Computed values

formula & symmetry & method & cell volume V (hexagonal axes, 30 atoms) [Å³] & volume per atom [Å³] \\
\hline
ferroelectric LiTaO$_{3}$ & #161 & MACE-MPA-0+D3(BJ) (machine-learned potential) & 317.2 & 10.57 \\